Computed values

We ran PBEsol on SnGeC3Si (Cm) (remark: doubtful: the cell and its end members may not have kept one structure) and found that its energy of mixing from SnGe4Si and SnC4Si in the Cm structure is 45.05 meV/atom.